First-principles data

At the r2SCAN with HSE06 band edges level, the NiTc/amorphous SiO2 interface (remark: a learned potential made the glass; doubtful) shows a ΦBp of 4.837 eV. At the r2SCAN with HSE06 band edges level, largely disordered Sr3Cd on amorphous Al2O3 (remark: a learned potential made the glass; doubtful) shows a ΦBp of 5.407 eV. At the r2SCAN with HSE06 band edges level, the largely disordered BePt/amorphous ZrO2 interface, with 2 O/nm² at the interface (remark: a learned potential made the glass; doubtful) shows a ΦBp of 3.346 eV. At the r2SCAN with HSE06 band edges level, the crystalline Mo3HfC4/amorphous HfO2 interface, with 2 O/nm² at the interface (remark: a learned potential made the glass; doubtful) shows a ΦBp of 3.935 eV.